First-principles data

orthorhombic Tb₂Co₂Al [Immm, no. 71] / PET-OMat-S (machine-learned potential) / cell volume V 186.3 Å³ / number of atoms in the cell 10
CO2 [I-42d] / LDA / cell volume V (12 atoms) 88.43 Å³ / volume per atom 7.369 Å³
monoclinic HgGa₂S₂Se₂ [C2, no. 5] / PET-OMat-S (machine-learned potential) / cell volume V 356.3 Å³ / number of atoms in the cell 14 / volume per atom 25.45 Å³
rhombohedral AlBN₂ [R3m, no. 160] / SCAN / cell volume V (hexagonal axes) 98.06 Å³ / number of atoms in the cell 12 / volume per atom 8.172 Å³
cubic MnCoAlSi [F4̄3m, no. 216] / PBEsol / cell volume V 173.9 Å³ / number of atoms in the cell 16
rhombohedral NbVF₆ [R3̄, no. 148] / r2SCAN+U+rVV10 / cell volume V (hexagonal axes, Z = 3) 322.6 Å³
Se [C2] / LDA / cell volume V 137.9 Å³ / number of atoms in the cell 6
monoclinic Zr₂Se₅ [P2₁/m, no. 11] / r2SCAN+rVV10 / cell volume V 331.2 Å³ / number of atoms in the cell 14
tetragonal YBiV₂O₈ [I4̄m2, no. 119] / r2SCAN / cell volume V (Z = 2) 332.6 Å³
rhombohedral Na₂SnMoO₆ [R3̄, no. 148] / PET-OMat-S+D3(BJ) (machine-learned potential) / cell volume V (hexagonal axes) 353.7 Å³ / number of atoms in the cell 30
rhombohedral Zr₂CN [R3̄m, no. 166] / PBEsol / cell volume V (hexagonal axes) 147.4 Å³ / number of atoms in the cell 12
orthorhombic V₂O₃F₂ [Cmmm, no. 65] / r2SCAN+rVV10 / cell volume V 166.6 Å³ / number of atoms in the cell 14
lambda-ditantalum pentoxide / r2SCAN / cell volume V 172.3 Å³ / number of atoms in the cell 14
tetragonal FePt₃ [P4/mmm, no. 123] / r2SCAN / cell volume V 58.58 Å³ / number of atoms in the cell 4
orthorhombic CaAlSi [Imma, no. 74] / HSE06 / cell volume V (12 atoms) 233.4 Å³
tetragonal Ti₃Pt₂Ga [P4/mmm, no. 123] / PET-OMAD-S (machine-learned potential) / cell volume V (6 atoms) 90.02 Å³ / volume per atom 15.00 Å³
monoclinic LuRuSi₃ [P2/m, no. 10] / r2SCAN / cell volume V 338.0 Å³ / number of atoms in the cell 20
orthorhombic KHgF₃ [Pnma, no. 62] / r2SCAN / cell volume V (20 atoms) 343.6 Å³
tetragonal MoNi₂Al₃ [P4/mmm, no. 123] / r2SCAN / cell volume V (Z = 1) 77.18 Å³
Pb3CdSn2Te6 [Amm2] / PET-OMAD-S (machine-learned potential) / cell volume V (24 atoms) 758.2 Å³
orthorhombic Cu2GeSe3 [Imm2] / PBEsol / cell volume V (12 atoms) 254.6 Å³ / volume per atom 21.22 Å³
tetragonal bismuth copper selenium oxide [P4/nmm, no. 129] / r2SCAN+rVV10 / cell volume V (8 atoms) 136.4 Å³ / volume per atom 17.05 Å³
orthorhombic AlGe₂N₃ [Pmn2₁, no. 31] / r2SCAN / cell volume V (12 atoms) 156.2 Å³ / volume per atom 13.02 Å³
MgCu3 [R3m] / r2SCAN / cell volume V (hexagonal axes) 487.4 Å³ / number of atoms in the cell 36